Calculated properties

r2SCAN+rVV10 gives K2BeGeSe4 (space group I-42m, No. 121) a net magnetic moment of 0.00 μB/atom.